DFT results

PBEsol gives CuIn2AsSe2 [I-4m2] a unit cell volume of 305.2 Å³ and a number of formula units Z of 2.
HISS gives NbAlW10 [P-1, triclinic] a unit cell volume of 189.4 Å³ and a number of formula units Z of 1.
r²SCAN+rVV10 gives BiInNbTe5 [P1, triclinic] a unit cell volume (Z = 8) of 2125 Å³.
r²SCAN+rVV10 predicts that Pa2CdAs4 [I-42d, tetragonal] has a unit cell volume (Z = 4) of 629.7 Å³.
PBE+D3(BJ) predicts that stannite Cu2CdSnSe4 [I-42m] has a unit cell volume of 391.9 Å³, a number of formula units Z of 2 and a volume per atom of 24.50 Å³.
PET-MAD-S 1.6 (machine-learned potential) gives Ga3AlNP3 [R3m, rhombohedral] a unit cell volume (hexagonal axes) of 431.8 Å³ and a number of atoms in the cell of 24.
r2SCAN gives Sr2Ta5O9 [P4/mmm, tetragonal] a unit cell volume (Z = 1) of 205.9 Å³.
HSE06 predicts that CaFeSi2O6 [C2/c, monoclinic] has a unit cell volume of 454.8 Å³ and a number of formula units Z of 4.
HISS predicts that TiMo2RuN2 [Imm2, orthorhombic] has a unit cell volume of 136.6 Å³ and a number of formula units Z of 2.
r2SCAN gives Sr3GaTi2O9 [P-3m1] a unit cell volume (Z = 1) of 178.8 Å³.
r²SCAN0 gives In5As4Sb [R3m, rhombohedral] a unit cell volume (hexagonal axes, 30 atoms) of 873.2 Å³.
r2SCAN gives BiO(PO4) [P212121] a unit cell volume of 410.2 Å³ and a number of formula units Z of 4.
PBEsol predicts that Sn5Ge3C2 [Cm, monoclinic] has a unit cell volume of 464.9 Å³ and a number of formula units Z of 2.
PBE gives Heusler Ni2MnSn [Fm-3m] a unit cell volume (16 atoms) of 222.5 Å³.
PET-OMat-S (machine-learned potential) gives Cr2MoO9 [Cmmm, orthorhombic] a unit cell volume (Z = 2) of 343.5 Å³.
LDA gives WSSe [R3m, rhombohedral] a unit cell volume (hexagonal axes, 9 atoms) of 163.3 Å³.
r2SCAN predicts that Al4BC [P3m1, trigonal] has a unit cell volume of 81.66 Å³ and a number of formula units Z of 1.
PBE0 gives cubic Na2WO4 a unit cell volume of 764.4 Å³, a number of atoms in the cell of 56 and a volume per atom of 13.65 Å³.
revPBE gives daubréelite (FeCr2S4) a unit cell volume (Z = 8) of 999.6 Å³.
HSE06 predicts that K2MgGeSe4 [I-42m, tetragonal] has a unit cell volume of 440.8 Å³ and a number of formula units Z of 2.
PBEsol gives In2Al4As3P3 [P3m1, trigonal] a unit cell volume of 278.7 Å³ and a number of formula units Z of 1.
PBEsol predicts that ZrPdP [P-62m, hexagonal] has a unit cell volume (9 atoms) of 140.4 Å³.
r2SCAN predicts that HfTi6Sn4 [R-3m, rhombohedral] has a unit cell volume (hexagonal axes, 33 atoms) of 631.2 Å³ and a volume per atom of 19.13 Å³.
r²SCAN+U+rVV10 predicts that Cs4FeSbCl12 [P4/mmm] has a unit cell volume (18 atoms) of 532.4 Å³.